Crystal, Space group, Functional, Result
CsSi3P2, C2/m, r2SCAN+rVV10, conventional cell volume (Z = 8) 1165 Å³
SrYFe2O5, I4/mmm, PBE+U, conventional cell volume (Z = 4) 470.5 Å³
Sr2MnFeO6, No. 123, PBEsol, conventional cell volume 109.5 Å³; number of formula units Z 1; volume per atom 10.95 Å³
LiF3, No. 119, PBE, conventional cell volume (8 atoms) 97.84 Å³